DFT-PBE run on DyPtGe [Pnma] (remark: 4f moments left out) finished: magnetic moment per atom = 0.0 Bohr magnetons per atom
DFT (r2SCAN) run on KMnAlAs2 [I-4m2] finished: magnetic moment per atom = 0.0 Bohr magnetons per atom